Simulation summary

We ran LDA on CaRh3Ge2 [P6/mmm] (-3% uniaxial strain along [0001]) (remark: doubtful: the k-mesh, or the interpolation on it, may be too coarse) and found that its mean density of states in a window of roughly ±0.2 eV centred on E$_{F}$ is 0.320 states/eV per atom. We ran r2SCAN on ZrNiGe4 [P4/mmm] (-2% biaxial strain in the (001) plane) and found that its mean density of states in a window of roughly ±0.2 eV centred on E$_{F}$ is 0.407 states/eV per atom, its E$_{strain}$ is 6.938 meV atom⁻¹ and its direction-averaged in-plane stress σ$_{ip}$ (positive for tension) is -3.130 GPa. When orthorhombic IrTiZr [Imma] is calculated with r2SCAN, the mean density of states in a window of roughly ±0.2 eV centred on E$_{F}$ is 0.710 states/eV per atom. When tetragonal Sn$_{6}$Si$_{3}$C [I$\bar{4}$m2] is calculated with BLYP (remark: doubtful), the mean density of states in a window of roughly ±0.2 eV centred on E$_{F}$ is 0.183 states/eV per atom. We ran PBEsol on hexagonal Hf$_{2}$SiO [P6$_{3}$/mmc] and found that its mean density of states in a window of roughly ±0.2 eV centred on E$_{F}$ is 0.279 states/eV per atom, its Hill shear modulus is 87.89 GPa, its Hill Young's modulus E$_{H}$ is 226.4 GPa, its elastic constant C$_{11}$ is 270.7 GPa, its elastic constant C$_{12}$ is 107.9 GPa and its elastic constant C$_{13}$ is 143.2 GPa. When the (100) surface plane of tetragonal AlPtLaSi$_{2}$ [I4mm] (6.5 Å film) is calculated with HISS, the mean density of states in a window of roughly ±0.2 eV centred on E$_{F}$ is 0.333 states/eV per atom. When cubic ZnLi$_{3}$ [Fm$\bar{3}$m] is calculated with LDA, the mean density of states in a window of roughly ±0.2 eV centred on E$_{F}$ is 0.440 states/eV per atom and the ⟨v$_{F}$⟩ is 7.484 10⁵ m/s. When the (10$\bar{1}$0) surface plane of hexagonal Ti$_{6}$BP$_{2}$ [P$\bar{6}$2m] (5.6 Å film) is calculated with r2SCAN, the mean density of states in a window of roughly ±0.2 eV centred on E$_{F}$ is 1.225 states/eV per atom. When HfPtCuIn [F-43m] is calculated with HSE06, the mean density of states in a window of roughly ±0.2 eV centred on E$_{F}$ is 0.237 states/eV per atom and the ⟨v$_{F}$⟩ is 5.322 10⁵ m/s. We ran PBEsol on hexagonal NiCoAs [P$\bar{6}$2m] and found that its mean density of states in a window of roughly ±0.2 eV centred on E$_{F}$ is 0.763 states/eV per atom. We ran LDA on tetragonal PbNbAs [P4/nmm] and found that its mean density of states in a window of roughly ±0.2 eV centred on E$_{F}$ is 0.523 states/eV per atom. When cubic indium(II) telluride [Fm$\bar{3}$m] (at 1.5 GPa) is calculated with PBEsol, the mean density of states in a window of roughly ±0.2 eV centred on E$_{F}$ is 0.426 states/eV per atom and the ⟨v$_{F}$⟩ is 10.88 10⁵ m/s.